Simulation summary

With r2SCAN+U, we obtain for KMoO<sub>8</sub>S<sub>2</sub> (P-3) a spin splitting between the valence band edges of 1.36 eV and a CBM offset between the two spin channels of 0.18 eV.
With r2SCAN, we obtain for Ni<sub>4</sub>SiZn (C2/m) an E<sub>f</sub> of -0.28 eV/atom.
With HSE06, we obtain for AgP<sub>2</sub>ScSe<sub>6</sub> (P-31c) a computed min. direct gap of 2.46 eV and a computed E<sub>g</sub> (with SOC) of 2.38 eV.
With r2SCAN, we obtain for CePaS<sub>4</sub> (I4<sub>1</sub>/amd) a magnetization M of 0.00 μ_B/atom.
Calculations on the 119Sn Mössbauer spectrum of SnV3S6 (P6322) with r2SCAN yield an isomeric shift of Sn referred to CaSnO<sub>3</sub> or SnO<sub>2</sub> of 3.74 mm/s, a quadrupolar splitting for Sn of 0.19 mm/s, a zz component of the Sn electric-field-gradient tensor in its principal axis system of -2.30 ×10²¹ V/m² and an EFG asymmetry parameter η at the Sn site of 0.09.
Calculations on ScAu4Si2 (Cmmm) with r2SCAN yield a spectral width of the indefinite-permittivity range of 0.00 eV and a mean interband ε″ (800–2500 nm) of 34.
Calculations on CoPtNiSi3 (Pmm2) with LDA (remark: doubtful: it includes the strain energy of another functional's geometry) yield an E<sub>f</sub> of -0.43 eV/atom.
Calculations on Ba2Cu2CoO2S2 (I4/mmm) with r2SCAN yield a V/N of 17.3 Å³ per atom.
With r2SCAN, we obtain for B<sub>2</sub>GaLi<sub>3</sub>O<sub>6</sub> (P-1) (calculated at 600 K) an upper cut-off frequency enclosing 50% of the integrated spectral thermal conductivity κ(ω) of 66 cm-1 and an upper cut-off frequency enclosing 90% of the integrated spectral thermal conductivity κ(ω) of 185 cm-1.
Calculations on the tetragonal AgGaS<sub>2</sub>(101)/tetragonal InGaAs<sub>2</sub>(001) [zincblende (100)] heterojunction with r2SCAN+rVV10 with HSE06 band edges yield a valence band lineup (AgGaS<sub>2</sub> measured from InGaAs<sub>2</sub>) of -1.27 eV and a conduction band lineup (AgGaS<sub>2</sub> measured from InGaAs<sub>2</sub>) of 0.442 eV.
With r2SCAN+rVV10, we obtain for C10H8Cl2N2S2Sn (C2/c) an E above hull of 253 meV atom⁻¹, an atomisation energy per atom of 4.85 eV/atom, a ρ<sub>calc</sub> of 2.11 g/cc and a spin-orbit-corrected formation energy per atom of -0.147 eV/atom.
Calculations on (0001)-oriented Ti<sub>5</sub>Si<sub>3</sub> contact on (111)-oriented silicon, with tin substituted for silicon at the interface (at a coverage of 1.95 × 10¹⁴ atoms cm⁻²) with HSE06 (remark: another sort of site lies lower; the contact is strongly strained; a lone dopant may differ; an idealized interface; the same calculation in r2SCAN failed its lab check) yield an E<sub>seg</sub> (from bulk Si) of -0.72 eV, a segregation energy from bulk Ti<sub>5</sub>Si<sub>3</sub> of -1.03 eV and a ΔE for impurity transfer (bulk Si → bulk Ti<sub>5</sub>Si<sub>3</sub>) of 0.32 eV.
Calculations on Cl<sub>8</sub>NpRb<sub>2</sub> (C2/m) with r2SCAN+U yield an electron occupation of the 4p subshell per rubidium atom of 6.0, an occupied Rb 4p band centre relative to the VBM of -8.99 eV, an electron occupation of the 6d subshell per neptunium atom of 2.1, an electron occupation of the 5f subshell per neptunium atom of 3.8, an occupied Np 5f band centre relative to the VBM of -0.76 eV and an electron occupation of the 3p subshell per chlorine atom of 5.3.
With r2SCAN, we obtain for Al<sub>5</sub>Ba<sub>5</sub>P (P-6m2) a V/N of 30.6 Å³ per atom.
With r2SCAN, we obtain for V4NiGeC2 (P-6m2) a Fermi-level density of states of 0.50 per eV per atom.
With LDA, we obtain for BrNTi (R-3m) a lowest zone-centre optic mode frequency (negative when imaginary) of 86.01 cm-1.
Calculations on (NH4)2Pd(C2O4)2·2H2O (P21/c) with r2SCAN+rVV10 yield a mean net atomic charge of N from Bader analysis of -1.20 e, a mean net atomic charge of H from Bader analysis of 0.54 e, a mean net atomic charge of Pd from Bader analysis of 0.95 e, a mean net atomic charge of C from Bader analysis of 1.73 e and a mean net atomic charge of O from Bader analysis of -1.20 e.
With r2SCAN, against HSE06's band edges, we obtain for interstitial F in ZnAlBO4 (Pnma) a donor CTL below the CB minimum of 5.04 eV, an E<sub>A</sub> − E<sub>V</sub> of 1.28 eV and a deepest defect transition level, from the nearer of the VBM and CBM of 1.28 eV.
With r2SCAN, we obtain for ClNaO<sub>2</sub> (C2/c) a mean net atomic charge of Na from Bader analysis of 0.89 e, a mean net atomic charge of Cl from Bader analysis of 0.96 e and a mean net atomic charge of O from Bader analysis of -0.92 e.
With an optimally tuned hybrid (PBE-based), we obtain for Cl<sub>3</sub>In<sub>4</sub>S<sub>3</sub> (P-31m) a tuned amount of Fock exchange in the short range of 31.7 % and a spread of the Wannier function used for tuning of 2.84 Å².
With r2SCAN, we obtain for HfNi<sub>15</sub>Sn<sub>4</sub> (P4/mmm) a bare plasma frequency ω<sub>pl</sub> of 1.89 eV, a root-mean-square Fermi velocity of 1.90 ×10⁵ m/s, a product of electrical resistivity ρ and carrier mean free path λ of 31.4 ×10⁻¹⁶ Ω m², a ħω_p,min of 1.50 eV, a ħω_p (max) of 2.05 eV and a ρλ product along the best axis of 27.7 ×10⁻¹⁶ Ω m².
With r2SCAN shifted to the HSE06 gap, we obtain for F<sub>7</sub>IrK<sub>3</sub> (Cm) a refractive index at 25° from [001] at a wavelength of 589 nm of 1.51, a principal refractive index at 589 nm (44° from a) of 1.55 and an index of refraction along b at a wavelength of 589 nm of 1.56.
Calculations on RuPdPt4 (P4/mmm) with r2SCAN yield a V/N of 14.9 Å³ per atom.
With r2SCAN and r2SCAN+rVV10, we obtain for BaTiS4 (C2/c) a maximum polar-mode LO frequency ω<sub>LO</sub> of 504 cm-1.
Calculations on Au<sub>3</sub>Mg (I4/mmm) (uniaxial strain ε = +1% along [001]) with OFR2 yield an average DOS within approximately ±0.2 eV of the Fermi level of 0.296 states/eV per atom, an average Fermi velocity of 11.35 10⁵ m/s, a strain-induced change in total energy of 0.275 meV atom⁻¹ and a uniaxial stress (tension positive) of 0.590 GPa.
With r2SCAN+U, we obtain for the (100) surface plane of CoMgO<sub>12</sub>P<sub>4</sub> (C2/c) (O (out of PO) termination above a half-occupied layer of Co, O, P (out of PO) and O) a surface formation energy of 0.84 J m-2.
With PBEsol, we obtain for LaO<sub>3</sub> (Cmcm) an average DOS within approximately ±0.2 eV of the Fermi level of 0.172 states/eV per atom.
Calculations on Ba5BeB2N6 (I4/mmm) (start: r²SCAN) with G0W0 from r2SCAN yield a min. E<sub>g</sub>^dir (G0W0, r2SCAN start) of 3.25 eV and a difference between the direct and fundamental band gaps (G0W0 from r2SCAN) of 0.69 eV.
Calculations on Li<sub>2</sub>C<sub>5</sub>O<sub>5</sub>·2H<sub>2</sub>O (C2/c) with r2SCAN+rVV10 yield an elastic stiffness constant C<sub>11</sub> of 72.5 GPa, an elastic stiffness constant C<sub>12</sub> of 37.0 GPa, an elastic stiffness constant C<sub>13</sub> of 16.5 GPa, an elastic stiffness constant C<sub>22</sub> of 109 GPa, an elastic stiffness constant C<sub>23</sub> of 16.3 GPa and an elastic stiffness constant C<sub>33</sub> of 28.9 GPa.
Calculations on NiRh<sub>2</sub>Y (R-3m) with r2SCAN yield a Fermi-level density of states of 0.60 per eV per atom.
Calculations on Co<sub>3</sub>FeLi<sub>4</sub>O<sub>16</sub>P<sub>4</sub> (Pm) (temperature: 300) with Boltzmann equation in PET-OMat, on a structure that the potential relaxed and DFT didn't (remark: without scattering by spins) yield an average κ<sub>L</sub> at 300 K (MLIP, BTE) of 2.28 W/(m·K), a lattice thermal conductivity along the most conductive direction at 300 K from the Boltzmann transport equation with a machine-learned potential of 2.63 W/(m·K), a smallest eigenvalue of κ<sub>lat</sub> (ML potential, phonon BTE, T = 300 K) of 1.91 W/(m·K), a ratio of maximum to minimum directional lattice thermal conductivity at 300 K from the Boltzmann transport equation with a machine learning interatomic potential of 1.37, a mean phonon thermal conductivity κ<sub>ph</sub> at 300 K for isotopically pure material (Boltzmann transport, machine-learned force field) of 2.29 W/(m·K) and a MLIP lattice thermal conductivity in the a direction at 300 K from the phonon BTE of 2.31 W/(m·K).
With r2SCAN, we obtain for La8Au2Si (C2/m) a CIELAB lightness L* of 84, a CIE a* of -1, a b* (CIELAB color) of 4 and a colour coordinate C* (CIELAB) of 4.